Computed values

tetragonal Zr₃Ru₂Pt (P4/mmm, No. 123) (+1% equibiaxial strain in (001)) was studied in PBEsol+DMFT, where its electronic heat capacity coefficient γ equals 12.228 mJ/(mol K²).

MnGe2 (I4/mcm) was studied in PBEsol+DMFT, where its electronic heat capacity coefficient γ equals 23.331 mJ/(mol K²).

tetragonal Ba₂SrRuO₆ (I4/m, No. 87) was studied in PBEsol+DMFT (remark: not the ground state), where its electronic heat capacity coefficient γ equals 65.45 mJ/(mol K²).

tetragonal CaCoGeSi₂ (I4mm, No. 107) was studied in PBEsol+DMFT, where its electronic heat capacity coefficient γ equals 5.025 mJ/(mol K²).

Within PBEsol+DMFT, tetragonal IrPtNiGa (P4/nmm, No. 129) is found to have an electronic heat capacity coefficient γ of 18.492 mJ/(mol K²).

orthorhombic RhSn (Pnma, No. 62) was studied in PBEsol+DMFT, where its electronic heat capacity coefficient γ equals 1.870 mJ/(mol K²).

Within PBEsol+DMFT, Pt4Ni5 (I4/mmm) is found to have an electronic heat capacity coefficient γ of 73.656 mJ/(mol K²).

trigonal Nb₂Ta₂CN₃ (P3m1, No. 156) (cell parameters taken from Nb₂Mo₂CN₃) was studied in PBEsol+DMFT, where its electronic heat capacity coefficient γ equals 9.552 mJ/(mol K²).

Within PBEsol+DMFT, trigonal Co₃CuAl₂ (P3m1, No. 156) (pressure: 4.5 GPa) is found to have an electronic heat capacity coefficient γ of 40.806 mJ/(mol K²).

monoclinic Co₂PdPt₂ (C2/m, No. 12) was studied in PBEsol+DMFT, where its electronic heat capacity coefficient γ equals 104.15 mJ/(mol K²).

Within PBEsol+DMFT, cubic Co₃Si (Fm3̄m, No. 225) (cell parameters taken from Ru₃Si) is found to have an electronic heat capacity coefficient γ of 16.188 mJ/(mol K²).

Pd2AuIn (P4/mmm) was studied in PBEsol+DMFT, where its electronic heat capacity coefficient γ equals 1.752 mJ/(mol K²).

cubic perovskite BaNbO3 (Pm-3m) (-2% biaxial strain in the (110) plane) was studied in PBEsol+DMFT, where its electronic heat capacity coefficient γ equals 4.270 mJ/(mol K²).

Within PBEsol+DMFT, tetragonal Ti₃NbAl₂ (P4/mmm, No. 123) is found to have an electronic heat capacity coefficient γ of 11.922 mJ/(mol K²).

Within PBEsol+DMFT, tetragonal RhNi₃Pd₂ (P4/mmm, No. 123) is found to have an electronic heat capacity coefficient γ of 33.222 mJ/(mol K²).

Within PBEsol+DMFT, cubic HfFe₄Cu (F4̄3m, No. 216) is found to have an electronic heat capacity coefficient γ of 141.00 mJ/(mol K²).

monoclinic LaCoC₂ (Cc, No. 9) was studied in PBEsol+DMFT, where its electronic heat capacity coefficient γ equals 3.364 mJ/(mol K²).

CoPtNi2Al2 (P4mm) was studied in PBEsol+DMFT, where its electronic heat capacity coefficient γ equals 22.404 mJ/(mol K²).

tetragonal LaCoAl₆ (P4/mmm, No. 123) was studied in PBEsol+DMFT, where its electronic heat capacity coefficient γ equals 8.384 mJ/(mol K²).

ZrCo2P2 (Fmmm) was studied in PBEsol+DMFT, where its electronic heat capacity coefficient γ equals 20.690 mJ/(mol K²).

hexagonal VSn (P6/mmm, No. 191) (+2% equibiaxial strain in (101̄0)) was studied in PBEsol+DMFT, where its electronic heat capacity coefficient γ equals 7.956 mJ/(mol K²).

Within PBEsol+DMFT, hexagonal MoGeSi (P6̄2m, No. 189) is found to have an electronic heat capacity coefficient γ of 5.052 mJ/(mol K²).

Within PBEsol+DMFT, trigonal dititanium carbide (Ti2C) (P3̄m1, No. 164) is found to have an electronic heat capacity coefficient γ of 4.905 mJ/(mol K²).

A thin (0001)-oriented layer of Pt₂Au (thickness ≈ 14 Å, indexed as {111} in the underlying cubic cell, Ni substituted for the outermost Pt) was studied in PBEsol+DMFT, where its electronic heat capacity coefficient γ equals 81.21 mJ/(mol K²).

Within PBEsol+DMFT, tetragonal TiCo₄Ge₃ (I4/mmm, No. 139) is found to have an electronic heat capacity coefficient γ of 48.520 mJ/(mol K²).

Within PBEsol+DMFT, infinite-layer SrCuO2 (P4/mmm) (-0.8% biaxial strain in the (001) plane) is found to have an electronic heat capacity coefficient γ of 2.796 mJ/(mol K²).

Within PBEsol+DMFT, tetragonal Y₃PdZn₂ (P4/mmm, No. 123) is found to have an electronic heat capacity coefficient γ of 9.414 mJ/(mol K²).

Within PBEsol+DMFT, tetragonal ZrTiSn₂Se₂ (P4mm, No. 99) is found to have an electronic heat capacity coefficient γ of 6.780 mJ/(mol K²).

Within PBEsol+DMFT, tetragonal CaRu₂P₂ (I4/mmm, No. 139) is found to have an electronic heat capacity coefficient γ of 3.345 mJ/(mol K²).

Within PBEsol+DMFT, cubic CoPdAs (F4̄3m, No. 216) (cell parameters taken from RuPdAs) is found to have an electronic heat capacity coefficient γ of 11.559 mJ/(mol K²).

Within PBEsol+DMFT, IrCo4 (C2/m) (-1.6% uniaxial strain along [100]) is found to have an electronic heat capacity coefficient γ of 49.915 mJ/(mol K²).

Within PBEsol+DMFT, tetragonal Co₂Ag₂Cu (I4mm, No. 107) is found to have an electronic heat capacity coefficient γ of 99.55 mJ/(mol K²).